Computed values

* rhombohedral PdPtTe3 (space group R-3m): r²SCAN+rVV10 volume of the unit cell (hexagonal axes) 711.6 Å³, number of formula units Z 6